Simulation summary

Crystal; Space group; Case; Method; Computed direct band gap [eV]
orthorhombic LaSbS2F2; Pmn2_1; +2.25% (001) biaxial strain; DD-r2SCANH; 2.876